the study of adsorption in HSE06+D4 (starting from r²SCAN's structures) predicts that a (210)-oriented ordered Mg0.75Zn0.25Se surface in P-43m, No. 215 has an E_ads of CO (HSE06+D4) of -0.53 eV.
the study of adsorption in HSE06+D4 (starting from r²SCAN's structures) predicts that a (001)-oriented Rh4SiAs3 surface in Pm, No. 6 has an E_ads of CO (HSE06+D4) of -1.25 eV.